{"compound": "NaEuS2", "space_group": "R-3m", "method": "r²SCAN", "plasma frequency [eV]": 1.44, "rms Fermi velocity [×10⁵ m/s]": 1.64, "resistivity times mean free path [×10⁻¹⁶ Ω m²]": 46.4, "lowest plasma frequency [eV]": 0.74, "highest plasma frequency [eV]": 1.69, "resistivity times mean free path along best axis [×10⁻¹⁶ Ω m²]": 37.1}
{"compound": "MgAg3ZnGa", "space_group": "P2_1/m, no. 11", "method": "r²SCAN", "plasma frequency [eV]": 5.97, "rms Fermi velocity [×10⁵ m/s]": 9.48, "resistivity times mean free path [×10⁻¹⁶ Ω m²]": 14.1, "lowest plasma frequency [eV]": 5.39, "highest plasma frequency [eV]": 6.61, "resistivity times mean free path along best axis [×10⁻¹⁶ Ω m²]": 12.5}
{"compound": "NbSnSb", "space_group": "Fmmm, no. 69", "method": "r²SCAN", "plasma frequency [eV]": 2.86, "rms Fermi velocity [×10⁵ m/s]": 4.60, "resistivity times mean free path [×10⁻¹⁶ Ω m²]": 29.9, "lowest plasma frequency [eV]": 2.65, "highest plasma frequency [eV]": 3.20, "resistivity times mean free path along best axis [×10⁻¹⁶ Ω m²]": 23.9}
{"compound": "Ag5Au12Ga2", "space_group": "C2/m, no. 12", "method": "r²SCAN", "plasma frequency [eV]": 5.66, "rms Fermi velocity [×10⁵ m/s]": 9.48, "resistivity times mean free path [×10⁻¹⁶ Ω m²]": 15.6, "lowest plasma frequency [eV]": 4.90, "highest plasma frequency [eV]": 6.54, "resistivity times mean free path along best axis [×10⁻¹⁶ Ω m²]": 12.1}
{"compound": "In4SbTe3", "space_group": "I4/mmm, no. 139", "method": "r2SCAN+rVV10", "plasma frequency [eV]": 6.13, "rms Fermi velocity [×10⁵ m/s]": 11.5, "resistivity times mean free path [×10⁻¹⁶ Ω m²]": 15.4, "lowest plasma frequency [eV]": 5.73, "highest plasma frequency [eV]": 6.33, "resistivity times mean free path along best axis [×10⁻¹⁶ Ω m²]": 14.4}
{"compound": "Sc3RhC4", "space_group": "Immm, no. 71", "method": "r²SCAN", "plasma frequency [eV]": 3.51, "rms Fermi velocity [×10⁵ m/s]": 4.27, "resistivity times mean free path [×10⁻¹⁶ Ω m²]": 18.0, "lowest plasma frequency [eV]": 1.45, "highest plasma frequency [eV]": 4.20, "resistivity times mean free path along best axis [×10⁻¹⁶ Ω m²]": 11.9}
{"compound": "ScNi2Au", "space_group": "P4/mmm, no. 123", "method": "r²SCAN", "plasma frequency [eV]": 2.77, "rms Fermi velocity [×10⁵ m/s]": 4.69, "resistivity times mean free path [×10⁻¹⁶ Ω m²]": 39.7, "lowest plasma frequency [eV]": 2.49, "highest plasma frequency [eV]": 2.89, "resistivity times mean free path along best axis [×10⁻¹⁶ Ω m²]": 34.2}
{"compound": "Heusler Co2FeSn", "method": "r²SCAN", "plasma frequency [eV]": 6.04, "rms Fermi velocity [×10⁵ m/s]": 11.3, "resistivity times mean free path [×10⁻¹⁶ Ω m²]": 15.3, "spin polarisation of current [%]": 100}
{"compound": "Sc4CuAg3", "space_group": "P4/mmm", "method": "r²SCAN", "plasma frequency [eV]": 4.80, "rms Fermi velocity [×10⁵ m/s]": 5.02, "resistivity times mean free path [×10⁻¹⁶ Ω m²]": 11.2, "lowest plasma frequency [eV]": 4.71, "highest plasma frequency [eV]": 4.85, "resistivity times mean free path along best axis [×10⁻¹⁶ Ω m²]": 10.6}
{"compound": "La2Ni3CuGa4", "space_group": "P-4m2, no. 115", "method": "r²SCAN", "plasma frequency [eV]": 4.25, "rms Fermi velocity [×10⁵ m/s]": 4.06, "resistivity times mean free path [×10⁻¹⁶ Ω m²]": 11.6, "lowest plasma frequency [eV]": 3.07, "highest plasma frequency [eV]": 4.73, "resistivity times mean free path along best axis [×10⁻¹⁶ Ω m²]": 9.24}
{"compound": "Nb2Mn3Ru", "space_group": "C2/m, no. 12", "method": "r²SCAN", "plasma frequency [eV]": 1.97, "rms Fermi velocity [×10⁵ m/s]": 1.47, "resistivity times mean free path [×10⁻¹⁶ Ω m²]": 20.4, "lowest plasma frequency [eV]": 1.66, "highest plasma frequency [eV]": 2.12, "resistivity times mean free path along best axis [×10⁻¹⁶ Ω m²]": 17.9}
{"compound": "Ta14NbRh", "space_group": "Cmmm, no. 65", "method": "r²SCAN", "plasma frequency [eV]": 5.18, "rms Fermi velocity [×10⁵ m/s]": 4.29, "resistivity times mean free path [×10⁻¹⁶ Ω m²]": 8.41, "lowest plasma frequency [eV]": 4.01, "highest plasma frequency [eV]": 6.54, "resistivity times mean free path along best axis [×10⁻¹⁶ Ω m²]": 5.45}